When Bi3Au4Ca4As (No. 44) is calculated with r2SCAN, the lowest optical-branch frequency at the BZ center (negative for an imaginary mode) is -46.40 1/cm.

We ran r²SCAN+D3(BJ) on ZrSSe (No. 164) and found that its lowest optical-branch frequency at the BZ center (negative for an imaginary mode) is 26.55 1/cm.

When Ga3PAsSb (No. 8) (lattice parameters set to In3PAsSb values) is calculated with r2SCAN, the lowest optical-branch frequency at the BZ center (negative for an imaginary mode) is 53.31 1/cm.

We ran r2SCAN on Zn2Ni3CoSc6 (No. 107) ((001) plane strained biaxially by +1.6%, remaining dimensions unchanged) and found that its lowest optical-branch frequency at the BZ center (negative for an imaginary mode) is 75.46 1/cm.